compound & space group & theory & theoretical E$_{g}$^dir (G0W0+SOC) [eV] & theoretical ΔE$_{g}$ (direct minus fundamental, SOC-corrected G0W0) [eV] \\
\hline
GaSi2P & Pmm2 & G₀W₀@r2SCAN (with r2SCAN's spin-orbit coupling added) & 1.59 & 0.05 \\
tetragonal barium carbodiimide & - & G₀W₀@r2SCAN (with r2SCAN's spin-orbit coupling added) & 4.83 & 0.15 \\
Ca$_{3}$In$_{2}$As$_{4}$ & Pnnm, No. 58 & G₀W₀@r2SCAN (with r2SCAN's spin-orbit coupling added) & 1.04 & 0.00 \\
Ge2As2Te5 & P-3m1 & G₀W₀@r2SCAN (with r2SCAN's spin-orbit coupling added) & 0.48 & 0.05 \\